Simulation summary

Within r2SCAN, Fe7Ru (space group P-6m2) is found to have a volume per atom of 10 Å^3/atom.